Calculated properties

Task: estimate the r²SCAN with the coupling to phonons result for V5B6 in Cmmm.
Answer: Sommerfeld constant from r2SCAN with any spin-orbit coupling correction included 10.87 mJ/(mol K²)

Q: What does r²SCAN with the coupling to phonons give for N1 Ti3 Zn1 in Cmcm, no. 63?
A: The Sommerfeld constant from r2SCAN with any spin-orbit coupling correction included is 10.84 mJ/(mol K²).